At the r²SCAN+rVV10 level, Rb2TeBr2Cl4 (space group I4/m) shows an elastic stiffness constant C11 of 28.6 GPa, an elastic stiffness constant C12 of 6.8 GPa, an elastic stiffness constant C13 of 12.7 GPa, an elastic stiffness constant C33 of 23.5 GPa, an elastic stiffness constant C44 of 6.8 GPa and an elastic stiffness constant C66 of 4.9 GPa. At the r2SCAN meta-GGA level, CaMg2TeO6 (space group R3) shows a Ca RMS displacement per axis at 0 K of 0.046 Å, a Mg RMS displacement per axis at 0 K of 0.051 Å, a Te RMS displacement per axis at 0 K of 0.028 Å and an O RMS displacement per axis at 0 K of 0.054 Å. At the r2SCAN meta-GGA level, WTeO6 (space group P21/c) shows a main component V_zz of the EFG tensor at W of -2.01 ×10²¹ V/m², an asymmetry parameter of the electric field gradient at W of 0.30, a main component V_zz of the EFG tensor at Te of -1.01 ×10²¹ V/m² and an asymmetry parameter of the electric field gradient at Te of 0.70. At the r2SCAN meta-GGA level, Mg6Pd2Bi (space group Immm) shows a plasma frequency ω_p of 3.93 eV, a v_F,rms of 6.30 ×10⁵ m/s, a resistivity–mean free path product (ρλ) of 21.6 ×10⁻¹⁶ Ω m², a minimum plasma energy ħω_p of 3.67 eV, a largest principal value of ω_p of 4.33 eV and a resistivity scaling figure of merit ρλ for the best axis of 18.5 ×10⁻¹⁶ Ω m². At the GGA-PBEsol level, Nb3Mo3PtAl (space group Pmm2) shows an elastic Debye temperature θ_D of 400.9 K. According to r²SCAN+rVV10, monoclinic Cs4ZnO3 (space group P2_1/c) has a mean Bader charge on cesium atoms of 0.77 e, a mean Bader charge on zinc atoms of 1.04 e and a mean Bader charge on oxygen atoms of -1.37 e. At the r2SCAN meta-GGA level, TlPb2BrF4 (space group P4/mmm) shows a m_e* (∥ ab) of 0.37 mₑ and a c-axis electron effective mass of 0.88 mₑ. According to r²SCAN+U shifted to the HSE06 gap, Mo3(PO4)4 (space group P21/c) has a calculated offset of the absorption onset above the band gap of 0.03 eV, a direct-transition absorption onset at α = 10 × 10⁴ cm⁻¹ of 3.72 eV, an α_dir(589 nm) of 3.4 per μm and a theoretical maximum power conversion efficiency of a 0.5 μm thick solar cell from direct absorption of 24.3 %. At the r2SCAN meta-GGA level, BaAgInGa2 (space group Imm2) shows an elastic stiffness constant C44 of 32.4 GPa, an elastic stiffness constant C55 of 35.1 GPa and an elastic stiffness constant C66 of 25.4 GPa. At the GGA-PBEsol level, Nb replacing Ta (site 2 of 2) in trigonal K2BaTa3O9 (space group P-3m1) (1/6 substitution) shows an electronic DOS in a window of about ±0.4 eV centered on the Fermi energy of 0.141 states/eV per atom. According to PET-MAD-S 1.6 (machine-learned potential), orthorhombic SnSi7 (space group Amm2) (+2.25% uniaxial deformation along [001]) has a lattice thermal conductivity (κ_xx + κ_yy + κ_zz)/3 at 300 K of 44.90 W/m·K and a mean κ_lat of the monoisotopic crystal at T = 300 K of 49.67 W/m·K. At the r²SCAN+rVV10 level, orthorhombic La4GeTe3 (space group Cmmm) shows a K_0 of 59 GPa. According to r2SCAN meta-GGA, Cd2(SO4)(OH)2 (space group C2/c) has an electronic part of the relative permittivity (ε_el) of 2.89, a phonon contribution to the static permittivity of 4.77, an index of refraction of 1.70, a birefringence magnitude of 0.036, a sub-bandgap reflectance of 0.067 and an electronic part of the polarisability (α_el) of 12.0 Å³ per formula unit. According to r2SCAN meta-GGA, hexagonal Mg6AgSn (space group P-6m2) has a 4d-projected local density of states at the Fermi level per eV per silver atom of 0.026, a 5s-projected local density of states at the Fermi level per eV per tin atom of 0.039 and a 5p-projected local density of states at the Fermi level per eV per tin atom of 0.52. At the r²SCAN+U level, triclinic Cr3(P2O7)2 (space group P-1) shows a chromium 3d occupation number per atom of 4.1, an occupied Cr 3d band center relative to the valence band maximum of -3.31 eV, a phosphorus 3p occupation number per atom of 1.0, an occupied P 3p band center relative to the valence band maximum of -7.61 eV, an oxygen 2p occupation number per atom of 4.9 and an occupied O 2p band center relative to the valence band maximum of -5.44 eV. At the r2SCAN meta-GGA level, CaPtGaAl2 (space group I4mm) shows a DOS(E_F) (with SOC) of 0.36 per eV per atom. At the HSE06+BSE level, orthorhombic SrO2 (space group Pnma) (under biaxial strain of -0.8% in the (001) plane) shows a binding energy of the lowest Q = 0 exciton of 2.572 eV. At the r²SCAN+U level, triclinic Co2GeF8 (space group P-1) shows a main component V_zz of the EFG tensor at Co of 8.12 ×10²¹ V/m², an asymmetry parameter of the electric field gradient at Co of 0.72, an abs(C_Q) for Co of 82.4 MHz, a highest NQR transition frequency for Co of 16.7 MHz, a main component V_zz of the EFG tensor at Ge of 2.37 ×10²¹ V/m² and an asymmetry parameter of the electric field gradient at Ge of 0.25. At the r²SCAN+rVV10 level, monoclinic C12H8O2 (space group P2_1/c) shows an energy separation between the two highest valence bands of 0.00 eV. At the r2SCAN meta-GGA level, monoclinic Pd2AuF8 (space group C2/m) shows a mean Pd Bader volume of 12.8 Å³, a mean Au Bader volume of 18.1 Å³ and a mean F Bader volume of 14.2 Å³. According to r²SCAN + SOC, triclinic Mg7(HPO4)4(PO4)2 (space group P-1) has a valence-band spin splitting Δ_v of 0.00 meV, an α (VB spin splitting) of 0.00 eV Å, a magnitude of the conduction-band spin splitting of 0.00 meV and a conduction-band spin-splitting coefficient α of 0.00 eV Å. According to r²SCAN+U, the (010) facet of monoclinic MnTiO4 (space group P2_1/c) (top layer 2 O, then MnTi) has a sphere-integrated magnetic moment of the topmost manganese atoms of 2.47 Bohr magnetons. According to r2SCAN meta-GGA, D019 MoRh3 (space group P63/mmc) has a mean Bader charge on molybdenum atoms of 1.03 e and a mean Bader charge on rhodium atoms of -0.34 e. According to r2SCAN meta-GGA, monoclinic Na2CN2 (space group C2/m) has a band-gap shift per unit pressure of 153 meV/GPa, a calculated slope of E_g versus the natural logarithm of volume of -6.89 eV, a calculated derivative of the smallest direct gap with respect to ln V of -7.00 eV and a K of 45.1 GPa.